IrSmGe₂ (#71) by r2SCAN => resistivity times mean free path along worst axis 51.9 ×10⁻¹⁶ Ω m²
HgAg₂SiO₄ (#42) by r2SCAN => calculated band gap 0.09 eV